Simulation summary

According to r2SCAN, Zn5AgPd4 (#123) has a bulk modulus of 143 GPa.
At the r2SCAN level, a (001)-oriented AuCuF4 surface (#2) (Au-terminated, with F beneath) shows a moment within spheres of topmost atoms (Au) of 0.54 μB and a moment within spheres of topmost atoms (Cu) of 0.72 μB.
According to r2SCAN, SnBePAs (#24) has a calculated smallest direct gap of 1.207 eV.
At the r2SCAN+rVV10 level, UGa2SrCl8 (#10) shows a layer spacing in the crystal of 4.83 Å and a shortest contact between layers of 3.17 Å.
According to HSE06, a (011)-oriented Ho2CuS2O14Te2 surface (#2) (terminated by half a layer of O, with half a layer of S2O2, O, half a layer of O and Ho beneath, from the bulk band edges) (remark: 4f levels left out) has a surface electron affinity of 5.9 eV.
According to HSE06+SOC, n-type carriers in CoTiP (#62) has a highest power factor over relaxation time (300 K) of 4.3 ×10¹⁰ W/(m K² s), a highest power factor over relaxation time (600 K) of 9.7 ×10¹⁰ W/(m K² s) and a highest power factor over relaxation time (900 K) of 11 ×10¹⁰ W/(m K² s).
At the r2SCAN level, Al12RhY4 (#229) shows an interband ε2 (0.5 eV) of 74, an interband ε2 (0.75 eV) of 48, an interband ε2 (1 eV) of 43, an interband ε2 (1.25 eV) of 35, an interband ε2 (1.5 eV) of 27 and an interband ε2 (2 eV) of 24.
At the r2SCAN level, GaRuCa (#129) shows a mean Bader basin volume (Ca) of 16.0 Å³, a mean Bader basin volume (Ru) of 23.3 Å³ and a mean Bader basin volume (Ga) of 25.0 Å³.
At the r2SCAN+rVV10 level, a (100)-oriented Si2CN4 surface (#41) shows a surface ionization energy of 6.8 eV.
According to r2SCAN+rVV10, MnLiCsTe2 (#119) has a distance to the next valence band of its spin of 0.38 eV.
According to r2SCAN+rVV10, AlNaSi2N4 (#7) has a net moment of 0.0 μB/atom.
According to HSEsol, a (11-20)-cut slab of CrLiSe2 (about 7 Å thick ({110} on the underlying cubic axes)) has a largest spin moment on one atom of 3.146 μB.
At the r2SCAN level, Mg3PdAg (Cmcm) shows a states at the Fermi level per eV per atom of its element (Pd 4d) of 0.14 and a states at the Fermi level per eV per atom of its element (Ag 4d) of 0.030.
At the HISS level, GaMo2C (#160) shows a lowest optical phonon at the zone centre (negative if imaginary) of 120.0 cm⁻¹.
At the r2SCAN level, AlMoB4 (#71) (remark: metallic, and in good metals electrons carry most of the heat) shows an electronic thermal conductivity by Wiedemann Franz at 300 K of 28 W/(m K), a bulk over shear modulus of 1.50, a longitudinal sound speed of 9.45 km/s, a transverse sound speed of 5.61 km/s, a mean sound speed of 6.22 km/s, a Debye temperature of 905 K and a minimum lattice thermal conductivity of 2.8 W/(m K).
According to r2SCAN, Nb3BiO9 (#11) has a bulk over shear modulus of 1.56, a longitudinal sound speed of 5.89 km/s, a transverse sound speed of 3.46 km/s, a mean sound speed of 3.84 km/s, a Debye temperature of 487 K and a minimum lattice thermal conductivity of 1.3 W/(m K).